Simulation summary

PaPd₂Sn (Fm3̄m, cubic), (211) face
functional: r²SCAN
WF: 3.67 eV

Ti3Be4Si4 (Immm)
functional: r²SCAN
ΔEf: -0.35 eV/atom

DyMgSn (I4/mmm, tetragonal)
functional: r²SCAN
average second-order on-site IFC of Dy atoms: 98 N/m
average second-order on-site IFC of Mg atoms: 64 N/m
average second-order on-site IFC of Sn atoms: 101 N/m

Sr₃As₄(010)/RuAl₂(001) junction
functional: r2SCAN+rVV10
ideal work of separation (W_sep): 1.38 J/m2
d_min (film–substrate): 2.42 Å
interface dipole potential step ΔV: -1.30 eV

Sc₄SiTe₃ (I4/mmm, tetragonal)
functional: r²SCAN
C11: 170 GPa
C12: 23.9 GPa
C13: 26.0 GPa
C33: 123 GPa
C44: 29.8 GPa
C66: 31.9 GPa

Ba2BiO4 (P1)
functional: r2SCAN with spin–orbit coupling
remark: The undoped crystal's own electrons and holes change the coefficient by 10 μV/K or more up to 10¹⁹ per cm³ at 300 K, up to 10²⁰ at 600 K and up to 10²⁰ at 900 K, and the second set's often at heavier doping and lower temperature too. Those values, of which some even have their sign reversed, hang on the gap, and on giving electrons and holes the same relaxation time. r2SCAN usually makes a gap too narrow. HSE06 gives these bands a gap of 0.59 eV
undoped electrical conductivity over relaxation time along the third principal axis at 300 K: 0.00046 ×10¹⁸ per Ω m s
undoped electrical conductivity over relaxation time along the third principal axis at 600 K: 0.0051 ×10¹⁸ per Ω m s
undoped electrical conductivity over relaxation time along the third principal axis at 900 K: 0.013 ×10¹⁸ per Ω m s

LiCrTe2 (I41/amd)
functional: r²SCAN
mean atomic volume: 23.7 Å^3/atom

ZrSiS(001)/cubic SrZrO₃(110) junction
functional: r2SCAN+rVV10
remark: this method failed a lab check: work of separation
ideal work of separation (W_sep): 0.84 J/m2

ScAl₃C₃ (P6₃/mmc, hexagonal)
functional: r²SCAN
mean Sc Bader volume: 9.3 Å3
mean Al Bader volume: 4.3 Å3
mean C Bader volume: 19.7 Å3

LiSc2GaO (P4/mmm), (101) surface
functional: r²SCAN
WF: 2.79 eV

YScSeS (Cm, monoclinic)
functional: GGA-PBEsol
longitudinal acoustic velocity (polycrystalline average): 5.808 km s⁻¹
vt (polycrystal): 3.343 km s⁻¹
ΘD (elastic): 406.0 K

Ca₇Pd₄Sn₁₃ (P4/m, tetragonal)
functional: r²SCAN
DOS at the Fermi level: 0.39 per eV per atom

M-Nb2O5 (I4/mmm), +2% uniaxial strain along [110]
functional: HSE
a-axis lattice constant: 20.58 Å
unit-cell edge length c: 3.765 Å
ρ: 4.431 g/cm^3
mean NN distance: 1.848 Å
minimum first-shell distance around O: 1.758 Å
distance from O to its farthest first-shell neighbor: 2.008 Å
experiment: unstrained Nb2O5 (M, I4/mmm): a = 20.44, c = 3.832 Å (X-ray powder diffraction), density = 4.4 g/cm³ (X-ray density)

zinc-blende BeO
functional: r²SCAN
elastic shear modulus: 166 GPa
modulus of elasticity: 399 GPa
Poisson ratio: 0.20
ρ: 3.04 g/cm^3
K: 225 GPa
Ranganathan–Ostoja-Starzewski anisotropy index: 0.77
experiment: BeO (P63mc): shear modulus = 165 GPa (polycrystal, 293 K), Young's modulus = 380 GPa (ceramic, 298 K), Poisson's ratio = 0.26 (ceramic, 99.5% BeO), bulk modulus = 240 GPa; BeO (α, P63mc): density = 3.01 g/cm³

Y5Ir2In (I4/mcm)
functional: r²SCAN
K: 63.9 GPa

OsGeSi (Cmce, orthorhombic), (211) face
functional: r²SCAN
WF: 4.81 eV